Within r2SCAN+rVV10, Br$_{4}$I$_{2}$PtRb$_{2}$ [I4/mmm] is found to have a hole eff. mass (ab plane) of 1.5 m0 and an effective hole mass along the crystallographic c axis of 0.64 m0.
Within r2SCAN+rVV10, YScSbSe [R3m] is found to have a reflectivity for light of wavelength 450 nm of 35 %, a reflectivity for light of wavelength 550 nm of 39 %, a reflectivity for light of wavelength 633 nm of 39 % and a reflectivity for light of wavelength 650 nm of 39 %.
Within PBEsol+DMFT, monoclinic wolframite NbO$_{4}$Sc is found to have a max. long-lived d moment (PM state) of 0.043 μ_B and an instantaneous d-shell moment (maximum over sites) of 1.352 μ_B.
BIn$_{2}$Ir$_{4}$Mg$_{2}$ [I4/mmm] was studied in DFT-r2SCAN, where its cell volume per atom equals 15.2 Å³/atom.
Within r2SCAN+U, La$_{3}$MgO$_{12}$Ti$_{4}$ [P1] is found to have an elastic constant C$_{45}$ of -4.7 GPa, an elastic constant C$_{46}$ of 0.9 GPa and an elastic constant C$_{56}$ of -3.7 GPa.
Within DFT-HSE06, Cl$_{4}$Li$_{2}$Mg [Imma] is found to have a calculated E$_{g}$ of 6.82 eV.
Within DFT-HSE06, Al$_{3}$AsP$_{2}$ [C222] (at p = 3 GPa) is found to have a calculated E$_{g}$ of 1.97 eV.
Within DFT-r2SCAN, Hf$_{2}$LiS$_{4}$ [Fd$\bar{3}$m] is found to have a current spin polarization P (majority minus minority) of 0.00 %, a smallest unscreened plasma frequency for any polarisation direction of 2.81 eV, a max. eigenvalue of the ω$_{p}$ tensor of 2.81 eV, a ρλ product of 23.2 10⁻¹⁶ Ω m², a best-axis resistivity scaling figure of merit ρ$_{0}$ × λ of 23.2 10⁻¹⁶ Ω m² and a resistivity × electron MFP, worst axis of 23.2 10⁻¹⁶ Ω m².